{"formula": "schiavinatoite (NbBO4)", "xc": "r2SCAN for the defects, against the other code's G0W0 band edges", "p-type pinning level above the G0W0 valence band edge [eV]": 1.14, "depth of the n-type pinning level below the G₀W₀ quasiparticle CBM [eV]": -0.77}
{"formula": "Ba4Zr3O10", "sg": "I4/mmm", "xc": "r2SCAN for the defects, against the other code's G0W0 band edges", "p-type pinning level above the G0W0 valence band edge [eV]": 1.34, "depth of the n-type pinning level below the G₀W₀ quasiparticle CBM [eV]": -0.21}